First-principles data

GGA-PBEsol run on beta-CuAlO₂ finished: volume of the unit cell = 174.4 Å³, number of atoms in the cell = 16
PET-OMat-S (machine-learned potential) run on ZnCu2Al2S6 [P1] finished: cell volume V (11 atoms) = 222.4 Å³, volume per atom = 20.22 Å³
SOGGA11 run on IrBiTe [P2₁3] finished: cell volume V (12 atoms) = 277.3 Å³
r²SCAN run on CaC₂-II finished: unit-cell volume = 193.6 Å³, number of atoms in the cell = 12
r²SCAN run on AlP [R3̄] finished: cell volume (hexagonal axes, Z = 18) = 837.7 Å³
LDA run on KAlSe₂ [I4̄2d] finished: unit cell volume = 427.1 Å³, number of atoms in the cell = 16
r²SCAN run on CrB-type LaGa finished: volume of the conventional unit cell (8 atoms) = 224.4 Å³
r²SCAN run on RuCuAl₂ [P4/mmm] finished: unit cell volume (Z = 1) = 52.48 Å³, volume per atom = 13.12 Å³
r²SCAN run on LaRhPt [Imma] finished: conventional cell volume (Z = 4) = 231.1 Å³, volume per atom = 19.26 Å³
MACE-MPA-0 (machine-learned potential) run on CdSiO₃ [C2/m] finished: unit cell volume (20 atoms) = 206.8 Å³
GGA-PBEsol run on GdOF [P4/nmm] finished: unit cell volume (Z = 2) = 72.05 Å³
r²SCAN run on Li₃LaPt₂ [P6/mmm] finished: conventional cell volume (6 atoms) = 108.6 Å³
GGA-PBEsol run on CaGe2 [I4/mmm] finished: unit cell volume (Z = 2) = 127.9 Å³, volume per atom = 21.32 Å³
HSE run on 2H-AgAlO₂ finished: unit cell volume = 88.30 Å³, number of formula units Z = 2, volume per atom = 11.04 Å³
r2SCAN+SOC run on W₃Mo₃Ru₂ [P4̄m2] finished: volume of the conventional unit cell = 122.6 Å³, number of atoms in the cell = 8
r2SCAN+rVV10 run on CsCo₂Se₂ [I4/mmm] finished: unit cell volume = 227.3 Å³, number of atoms in the cell = 10